Computed values

Q: What does HSE06 + spin-orbit coupling give for the junction between AlₓGa₁₋ₓN (x = 0.375) and AlₓGa₁₋ₓN (x = 0.125), coherently strained to (0001)-oriented AlN?
A: The conduction band offset of Al₀.₁₂₅Ga₀.₈₇₅N with respect to Al₀.₃₇₅Ga₀.₆₂₅N is -0.308 eV, the calculated band gap Eg of Al₀.₃₇₅Ga₀.₆₂₅N is 4.133 eV and the calculated band gap Eg of Al₀.₁₂₅Ga₀.₈₇₅N is 3.584 eV.

Q: What does a dielectric-dependent hybrid + spin-orbit coupling give for the junction between LaAlO₃ and BiAlO₃, coherently strained to (001)-oriented LaAlO₃ (remark: this method failed a lab check: barrier for electrons)?
A: The conduction band offset of BiAlO₃ with respect to LaAlO₃ is -1.765 eV.

Q: What does HSE06 + spin-orbit coupling give for the junction between GaAs₁₋ₓSbₓ (x = 0.125) and AlAs, coherently strained to (110)-oriented GaAs?
A: The conduction band offset of AlAs with respect to GaAs₀.₈₇₅Sb₀.₁₂₅ is 0.087 eV, the valence band offset of GaAs₀.₈₇₅Sb₀.₁₂₅ with respect to AlAs is 0.809 eV, the calculated band gap Eg of GaAs₀.₈₇₅Sb₀.₁₂₅ is 1.073 eV and the calculated band gap Eg of AlAs is 1.969 eV.

Q: What does a dielectric-dependent hybrid + spin-orbit coupling give for the junction between β-(AlₓGa₁₋ₓ)₂O₃ (x = 0.25) and β-(AlₓGa₁₋ₓ)₂O₃ (x = 0.375), coherently strained to (001)-oriented β-Al₀.₅Ga₁.₅O₃?
A: The conduction band offset of β-Al₀.₇₅Ga₁.₂₅O₃ with respect to β-Al₀.₅Ga₁.₅O₃ is 0.235 eV, the calculated band gap Eg of β-Al₀.₅Ga₁.₅O₃ is 5.547 eV and the calculated band gap Eg of β-Al₀.₇₅Ga₁.₂₅O₃ is 5.868 eV.

Task: estimate the a dielectric-dependent hybrid + spin-orbit coupling result for the junction between β-Al₀.₂₅In₀.₅Ga₁.₂₅O₃ and β-(AlₓGa₁₋ₓ)₂O₃ (x = 0.375), coherently strained to (010)-oriented β-Ga₂O₃.
Answer: conduction band offset of β-Al₀.₇₅Ga₁.₂₅O₃ with respect to β-Al₀.₂₅In₀.₅Ga₁.₂₅O₃ 1.10 eV, calculated band gap Eg of β-Al₀.₂₅In₀.₅Ga₁.₂₅O₃ 4.58 eV and calculated band gap Eg of β-Al₀.₇₅Ga₁.₂₅O₃ 5.78 eV

Task: estimate the HSE06 + spin-orbit coupling result for In0.625Ga0.375As/In0.625Al0.125Ga0.25As on InAs0.5P0.5(001).
Answer: conduction band offset of In₀.₆₂₅Al₀.₁₂₅Ga₀.₂₅As with respect to In₀.₆₂₅Ga₀.₃₇₅As 0.133 eV, valence band offset of In₀.₆₂₅Ga₀.₃₇₅As with respect to In₀.₆₂₅Al₀.₁₂₅Ga₀.₂₅As 0.064 eV, calculated band gap Eg of In₀.₆₂₅Ga₀.₃₇₅As 0.412 eV and calculated band gap Eg of In₀.₆₂₅Al₀.₁₂₅Ga₀.₂₅As 0.609 eV

Q: What does a dielectric-dependent hybrid + spin-orbit coupling give for the junction between β-(AlₓGa₁₋ₓ)₂O₃ (x = 0.375) and β-Al₀.₂₅In₀.₂₅Ga₁.₅O₃, coherently strained to (010)-oriented β-Al₀.₂₅In₀.₂₅Ga₁.₅O₃?
A: The conduction band offset of β-Al₀.₂₅In₀.₂₅Ga₁.₅O₃ with respect to β-Al₀.₇₅Ga₁.₂₅O₃ is -0.711 eV, the calculated band gap Eg of β-Al₀.₇₅Ga₁.₂₅O₃ is 5.647 eV and the calculated band gap Eg of β-Al₀.₂₅In₀.₂₅Ga₁.₅O₃ is 4.944 eV.

Q: What does a dielectric-dependent hybrid + spin-orbit coupling give for the junction between YScO₃ and SrZrO₃, coherently strained to (001)-oriented BiScO₃ (remark: this method failed a lab check: barrier for electrons)?
A: The conduction band offset of SrZrO₃ with respect to YScO₃ is -1.14 eV.

Q: What does HSE06 + spin-orbit coupling give for the junction between InₓGa₁₋ₓAs (x = 0.25) and GaAs, coherently strained to (001)-oriented GaAs?
A: The conduction band offset of GaAs with respect to In₀.₂₅Ga₀.₇₅As is 0.242 eV, the valence band offset of In₀.₂₅Ga₀.₇₅As with respect to GaAs is 0.113 eV, the calculated band gap Eg of In₀.₂₅Ga₀.₇₅As is 0.950 eV and the calculated band gap Eg of GaAs is 1.30 eV.

Q: What does a dielectric-dependent hybrid + spin-orbit coupling give for LaScO3/Sr0.5Pb0.5Sn0.75Ge0.25O3 on PbHf0.25Sn0.75O3(001) (remark: this method failed a lab check: barrier for electrons)?
A: The conduction band offset of Sr₀.₅Pb₀.₅Sn₀.₇₅Ge₀.₂₅O₃ with respect to LaScO₃ is -2.910 eV.

Q: What does HSE06 + spin-orbit coupling give for Zn0.5625Mg0.4375Se/Hg0.1875Mg0.8125S on GaAs(001)?
A: The conduction band offset of Hg₀.₁₈₇₅Mg₀.₈₁₂₅S with respect to Zn₀.₅₆₂₅Mg₀.₄₃₇₅Se is -0.377 eV, the valence band offset of Zn₀.₅₆₂₅Mg₀.₄₃₇₅Se with respect to Hg₀.₁₈₇₅Mg₀.₈₁₂₅S is 0.802 eV, the calculated band gap Eg of Zn₀.₅₆₂₅Mg₀.₄₃₇₅Se is 2.770 eV and the calculated band gap Eg of Hg₀.₁₈₇₅Mg₀.₈₁₂₅S is 3.195 eV.

Task: estimate the a dielectric-dependent hybrid + spin-orbit coupling result for the junction between LaₓBi₁₋ₓGaO₃ (x = 0.5) and KTaO₃, coherently strained to (001)-oriented La₀.₅Bi₀.₅GaO₃ (remark: this method failed a lab check: barrier for electrons).
Answer: conduction band offset of KTaO₃ with respect to La₀.₅Bi₀.₅GaO₃ -1.044 eV

Q: What does a dielectric-dependent hybrid + spin-orbit coupling give for the junction between LaScO₃ and La₀.₅Bi₀.₅Sc₀.₂₅In₀.₇₅O₃, coherently strained to (001)-oriented La₀.₅Bi₀.₅Sc₀.₂₅In₀.₇₅O₃ (remark: this method failed a lab check: barrier for electrons)?
A: The conduction band offset of La₀.₅Bi₀.₅Sc₀.₂₅In₀.₇₅O₃ with respect to LaScO₃ is -1.452 eV.